Computed values

Within r²SCAN+SOC, Ba₂SeF₂ [I4/mmm] is found to have a valence-band spin splitting Δ_v of 0.00 meV, a valence-band spin-splitting constant of 0.00 eV Å, a spin-orbit-induced spin splitting in the conduction band of 0.00 meV and a spin-splitting coefficient α_CB of 0.00 eV Å. Within r²SCAN+SOC, Rb2CaCd2Te4 [C2/m] is found to have a valence-band spin splitting Δ_v of 0.00 meV, a valence-band spin-splitting constant of 0.00 eV Å, a spin-orbit-induced spin splitting in the conduction band of 0.00 meV and a spin-splitting coefficient α_CB of 0.00 eV Å. Within r²SCAN+SOC, ScNbCo₂Sb₂ [Pmn2₁] is found to have a valence-band spin splitting Δ_v of 0.00 meV, a valence-band spin-splitting constant of 0.11 eV Å, a spin-orbit-induced spin splitting in the conduction band of 0.00 meV and a spin-splitting coefficient α_CB of 0.09 eV Å. Within r²SCAN+SOC, C₁₃H₁₅N₃O₂S [P1̄] is found to have a valence-band spin splitting Δ_v of 0.00 meV, a valence-band spin-splitting constant of 0.00 eV Å, a spin-orbit-induced spin splitting in the conduction band of 0.00 meV and a spin-splitting coefficient α_CB of 0.00 eV Å. TlMgGaF6 [Imma] was studied in r²SCAN+SOC, where its valence-band spin splitting Δ_v equals 0.00 meV, its valence-band spin-splitting constant equals 0.00 eV Å, its spin-orbit-induced spin splitting in the conduction band equals 0.00 meV and its spin-splitting coefficient α_CB equals 0.00 eV Å. NaB₃O₃(OH)₄ [C2/c] was studied in r²SCAN+SOC, where its valence-band spin splitting Δ_v equals 0.00 meV, its valence-band spin-splitting constant equals 0.00 eV Å, its spin-orbit-induced spin splitting in the conduction band equals 0.00 meV and its spin-splitting coefficient α_CB equals 0.00 eV Å. Tl₂PbCeS₄ [P2/m] was studied in r²SCAN+SOC, where its valence-band spin splitting Δ_v equals 0.00 meV, its valence-band spin-splitting constant equals 0.00 eV Å, its spin-orbit-induced spin splitting in the conduction band equals 0.00 meV and its spin-splitting coefficient α_CB equals 0.00 eV Å. post-aragonite strontium carbonate was studied in r²SCAN+SOC, where its valence-band spin splitting Δ_v equals 0.00 meV, its valence-band spin-splitting constant equals 0.00 eV Å, its spin-orbit-induced spin splitting in the conduction band equals 0.00 meV and its spin-splitting coefficient α_CB equals 0.00 eV Å.